DFT results

We ran DFT-r2SCAN on ilmenite NaBiO<sub>3</sub> and found that its S<sub>vib</sub> at 50 K is 10.0 J/(mol K), its S<sub>vib</sub> at 100 K is 32.0 J/(mol K), its S<sub>vib</sub> at 200 K is 77.0 J/(mol K), its S<sub>vib</sub> at 298 K is 114.0 J/(mol K), its S<sub>vib</sub> at 600 K is 191.5 J/(mol K) and its S<sub>vib</sub> at 1000 K is 253.0 J/(mol K). When MgNiSi2O6 (space group C2/c) is calculated with r2SCAN+U, the S<sub>vib</sub> at 50 K is 3 J/(mol K), the S<sub>vib</sub> at 100 K is 21 J/(mol K), the S<sub>vib</sub> at 200 K is 79 J/(mol K), the S<sub>vib</sub> at 298 K is 135 J/(mol K), the S<sub>vib</sub> at 600 K is 270 J/(mol K) and the S<sub>vib</sub> at 1000 K is 387 J/(mol K).